[MACE-MPA-0+D3(BJ) (machine-learned potential)] La2YCu3O6 [C2/m]: unit-cell volume (Z = 2) = 411.6 Å³
[MS0] rhombohedral Ba2STe [R-3m]: unit-cell volume (hexagonal axes) = 459.9 Å³, number of atoms in the cell = 12, volume per atom = 38.33 Å³
[EAM (force field)] tetragonal NiCoZr4 [I422]: unit-cell volume (12 atoms) = 215.7 Å³
[MACE-MPA-0 (machine-learned potential)] rhombohedral NbZrPb2O6 [R3m]: unit-cell volume (hexagonal axes, 30 atoms) = 444.8 Å³
[DFT-r2SCAN] hexagonal AgLaBaCl6 [P-6]: unit-cell volume (9 atoms) = 235.3 Å³
[DFT-PBEsol] Sn [Pm-3m]: unit-cell volume = 27.72 Å³, number of atoms in the cell = 1
[SevenNet-0 (machine-learned potential)] cubic Hf2Co [Fm-3m]: unit-cell volume (12 atoms) = 237.0 Å³, volume per atom = 19.75 Å³
[r²SCAN+U] trigonal NiNaIO6 [P312]: unit-cell volume (Z = 1) = 109.4 Å³, volume per atom = 12.16 Å³
[DFT-PBEsol] Mg6MnAs2 [P-62m]: unit-cell volume = 177.1 Å³, number of formula units Z = 1
[MACE-MPA-0 (machine-learned potential)] Ti3Fe4Ga [P4/mmm]: unit-cell volume (Z = 1) = 101.7 Å³
[DFT (LDA)] trigonal AlInScN3 [P-3m1]: unit-cell volume = 124.7 Å³, number of formula units Z = 2
[SevenNet-l3i5+D3(BJ) (machine-learned potential)] Cs2Rb2AuI2Cl [P2/m]: unit-cell volume = 374.3 Å³, number of atoms in the cell = 8, volume per atom = 46.79 Å³
[r²SCAN+rVV10] 1T-TiSe2 [P-3m1]: unit-cell volume = 66.30 Å³, number of atoms in the cell = 3
[DFT-r2SCAN] tetragonal Ba4Li5B30 [P4/m]: unit-cell volume (39 atoms) = 392.3 Å³
[r²SCAN+U] monoclinic BaMn2O9P2 [C2]: unit-cell volume (28 atoms) = 373.2 Å³, volume per atom = 13.33 Å³
[PET-OMat-S (machine-learned potential)] tetragonal Al3Co2Ru [P4/mmm]: unit-cell volume = 73.87 Å³, number of atoms in the cell = 6